Computed values

| compound | symmetry | case | theory | remark | result | experimental value |
|---|---|---|---|---|---|---|
| Ag2Ba2F2STe | P4mm, No. 99 | - | r2SCAN | - | number of 4d electrons per silver atom in filled states 9.9; VBM-referenced center of mass of the occupied Ag 4d partial DOS -3.78 eV; number of 5p electrons per barium atom in filled states 6.0; VBM-referenced center of mass of the occupied Ba 5p partial DOS -12.77 eV; number of 5s electrons per tellurium atom in filled states 1.8; VBM-referenced center of mass of the occupied Te 5s partial DOS -10.69 eV | - |
| intermetallic YbPdAl | Pnma, No. 62 | - | r2SCAN | - | enthalpy of formation -0.9 eV atom⁻¹ | - |
| TiCo2IrSi5 | P3m1 | -0.5% biaxial strain in the (0001) plane | SevenNet-0 (machine-learned potential) | - | strain energy per atom 0.358 meV/atom; average in-plane normal stress (+ tensile, − compressive) -0.804 GPa | - |
| I6Li2Se | R-3, No. 148 | freestanding sheet, 1-layer-thick film | HSE06+D3 | - | cleavage energy Ecl 0.1 J/m² | - |
| Cs2TiClBr5 | I4mm | (100) surface, 7.5 Å film | HISS+SOC | - | surface IP 7.5 eV | - |
| Ag2As2O7 | C2/m | - | r2SCAN shifted to the HSE06 gap | - | n(0) 2.36; ion-clamped dielectric constant 5.58; 589 nm refractive index 3.46; long-wavelength refractive-index anisotropy 0.913; birefringence at 589 nm 2.602; E_onset (direct absorption, α = 1/μm) 2.18 eV | - |
| intermetallic CaY2Pt3 | P4/mmm, No. 123 | - | r2SCAN | - | enthalpy of formation -1.2 eV atom⁻¹ | - |
| In0.6875Al0.3125P–gallium arsenide heterointerface, (001) orientation, at the in-plane lattice constant of GaAs | - | - | HSE06 + SOC | - | CBO (GaAs − In0.6875Al0.3125P) -0.296 eV; VBO (In0.6875Al0.3125P − GaAs) -0.536 eV; calculated bandgap of In0.6875Al0.3125P 2.137 eV; calculated bandgap of GaAs 1.304 eV | - |
| Nb4Si3GeS4 | I-42m | - | LDA | - | density of states N(E) averaged over approximately EF ± 0.4 eV 0.473 states/eV per atom | - |
| Bi2GeO5 | Cmc2_1, No. 36 | - | r2SCAN | - | 44 component of the elastic stiffness tensor in Voigt notation 41.7 GPa; 55 component of the elastic stiffness tensor in Voigt notation 42.4 GPa; 66 component of the elastic stiffness tensor in Voigt notation 56.8 GPa | - |
| Y2Rh3ZnGa4 | P-4m2 | - | r2SCAN | - | unscreened Drude plasma energy 4.59 eV; smallest principal Drude plasma energy ħω_p 2.89 eV; lowest plasmon energy 14.54 eV; plasmonic FOM (−Re ε/Im ε) at 633 nm 0.63; solar-weighted absorptance of an optically thick sample 34 %; fraction of daylight transmitted by a 10-nm-thick film 35 % | - |
| C10H16N2O4 | P2_1/c, No. 14 | - | r2SCAN+rVV10 | - | me* along b 1.3 m_0; me* along a 1.6 m_0 | - |
| barium indium phosphide (Ba3In2P4) | C2/c, No. 15 | (110)-oriented surface, Ba-terminated, with P beneath, from the bulk band edges | r2SCAN+rVV10 | - | CBM depth below vacuum 1.8 eV | - |
| intermetallic HfRu2In | P4/mmm, No. 123 | - | PBEsol | - | orientation-averaged ρλ product 12.00 10⁻¹⁶ Ω m²; in-plane ρλ product 13.62 10⁻¹⁶ Ω m²; ρ0λ along c 9.693 10⁻¹⁶ Ω m²; Poisson's ratio (Voigt–Reuss–Hill average) 0.307; longitudinal sound velocity vl (polycrystalline) 5.056 km s⁻¹; aggregate shear-wave velocity VS 2.668 km s⁻¹ | - |
| barium titanium selenide (BaTi2Se5) | P-3m1, No. 164 | - | r2SCAN+rVV10 | - | ρ_calc 5.32 g/cc; decomposition energy (negative if stable) 35 meV/atom; E_coh per atom 4.76 eV atom⁻¹; DOS at EF 0.16 per eV per atom | - |
| lanthanum copper oxide (LaCu3O4) | Pm-3n, No. 223 | under an applied pressure of 8 GPa | PBEsol | - | density of states N(E) averaged over approximately EF ± 0.4 eV 0.388 states/eV per atom | - |
| ordered Ge0.25Si0.75 | I-42d, No. 122 | (100)-oriented surface | r2SCAN | - | E_surf 1.4 J/m² | - |
| magnesium tungsten oxide (MgW4O12) | P1, No. 1 | - | r2SCAN+U and HSE06 | signs depend on the cell's orientation | piezoelectric coefficient d11 -2.3 pC/N; piezoelectric coefficient d12 1.5 pC/N; piezoelectric coefficient d13 0.3 pC/N; piezoelectric coefficient d14 9.6 pC/N; piezoelectric coefficient d15 -7.4 pC/N; piezoelectric coefficient d16 -24.6 pC/N | - |
| copper carbide (Cu2C) | Fm-3m, No. 225 | - | PBEsol+SOC | - | lowest optical phonon frequency at Γ (imaginary shown as negative) 220.5 cm⁻¹ | - |
| Tl5MnCl8 | Cmmm | - | r2SCAN+U+rVV10 | - | VBM-referenced center of mass of the occupied Cl 3p partial DOS -2.44 eV | - |
| O8Pb5S | P2_1/c, No. 14 | O vacancy (V_{O}), reduced coordinates (0.14, 0.67, 0.21), position 4e | r2SCAN with HSE06 band edges | further charges may be stable | trap level Et − Ev (+2/0) 2.15 eV; trap depth Ec − Et (+2/0) 1.30 eV | - |
| iron rhodium telluride (FeRh2Te4) | C2/m, No. 12 | - | r2SCAN+rVV10 | - | enthalpy of formation -0.3 eV atom⁻¹ | - |
| intermetallic Ti2AuAl3 | R-3m, No. 166 | - | r2SCAN | - | number of 3d electrons per titanium atom in filled states 2.9; occupied Ti 3d band centre relative to EF -1.21 eV; number of 5d electrons per gold atom in filled states 9.5; occupied Au 5d band centre relative to EF -6.23 eV; number of 3p electrons per aluminum atom in filled states 2.5; occupied Al 3p band centre relative to EF -3.75 eV | - |
| lithium cobalt oxide (10-14) covered by potassium fluoride (100) | - | - | r2SCAN+rVV10 | - | work per unit area to separate the interface into two free surfaces 0.530 J/m²; minimum atom–atom distance between film and substrate 1.99 Å; interface dipole potential -1.76 eV | - |
| intermetallic HfPd3 | Pm-3m, No. 221 | - | PET-OMat-S (machine-learned potential) | without LO-TO splitting | highest phonon wavenumber at q = 0 (without LO–TO splitting) 194 cm⁻¹ | - |
| ordered ZrMoAl0.75Ga0.25 | Amm2, No. 38 | - | r2SCAN | - | density of states N(E) averaged over approximately EF ± 0.4 eV 0.503 states/eV per atom | - |
| 2H-SnS2 | P-3m1 | on the r2SCAN+rVV10 structure | an optimally tuned hybrid with spin-orbit coupling | - | calculated lowest direct bandgap 2.94 eV | smallest direct gap = 2.88 eV (CdI2 type, single crystal, forbidden direct transitions, optical absorption) |
| C24H20CuN14O6 | P-1, No. 2 | - | r2SCAN+rVV10 shifted to the HSE06 gap | - | n(0) 1.80; ion-clamped dielectric constant 3.23; 589 nm refractive index 1.84; long-wavelength refractive-index anisotropy 0.514; birefringence at 589 nm 0.573; Vd 24 | - |
| INd3S8Si2 | C2/c, No. 15 | 300 K | r2SCAN | - | intragranular κ_lat along the a axis (grain size 100 nm) 0.72 W m⁻¹ K⁻¹; intragrain lattice thermal conductivity along b for a grain size of 100 nm 0.79 W m⁻¹ K⁻¹; phonon thermal conductivity in the c direction inside one 100 nm grain 0.89 W m⁻¹ K⁻¹ | - |
| ordered Cs0.5Rb0.5CaBi | P4mm, No. 99 | - | r2SCAN shifted to the HSE06 gap + SOC | - | calculated optical absorption onset relative to Eg 0.21 eV; E_onset (direct absorption, α = 10/μm) 2.03 eV; 589 nm absorption coefficient due to k-conserving transitions 13 per μm; photovoltaic efficiency limit of a 0.5 μm film from direct optical transitions 26.9 % | - |
| barium silver titanium fluoride (BaAg2TiF8) | P2/m, No. 10 | - | r2SCAN | - | 11 component of the elastic stiffness tensor in Voigt notation 74.6 GPa; 12 component of the elastic stiffness tensor in Voigt notation 35.3 GPa; 13 component of the elastic stiffness tensor in Voigt notation 28.8 GPa; 22 component of the elastic stiffness tensor in Voigt notation 110 GPa; 23 component of the elastic stiffness tensor in Voigt notation 31.5 GPa; 33 component of the elastic stiffness tensor in Voigt notation 55.1 GPa | - |
| AlGe2LaPt | I4mm, No. 107 | - | SevenNet-l3i5 (machine-learned potential) | - | lowest optical phonon frequency at Γ (imaginary shown as negative) 55.97 cm⁻¹ | - |